First-principles data

At the DFT (r2SCAN) level, Pt2Cr (Cmmm) shows a total spin moment of 0.00 μB/formula unit.
According to DFT (PBE), K4I3Br (Pm-3m) has a total spin moment of 0.00 μB/formula unit.
According to MS0, In2Ni3Co3 (Fmmm) (remark: another spin order may be lower) has a total spin moment of 6.10 μB/formula unit.
According to DFT (PBEsol), CoRh2Sb (I4/mmm) has a net moment per formula unit of 2.01 μB.
According to r²SCAN+U, Na2AlCrO4 (P2/m) has a net moment per formula unit of 0.00 μB.
At the DFT (r2SCAN) level, Mg2O (P21/m) shows a magnetic moment per formula unit of 0.00 μB.
At the hybrid DFT (HSE06) level, WCrO4 (P-1) (remark: other calculations of this phase find no net moment) shows a magnetic moment per formula unit of 3.0 μB.
According to DFT (PBEsol), Au2PtMn (P4/mmm) (remark: not the ground state) has a total magnetic moment of 4.80 μB/formula unit.